Calculated properties

r2SCAN meta-GGA gives ordered RhSb₀.₅As₀.₅ (space group Pmc2₁) a magnitude of CQ(As) of 115 MHz and a highest nuclear quadrupole resonance frequency of arsenic of 58.8 MHz.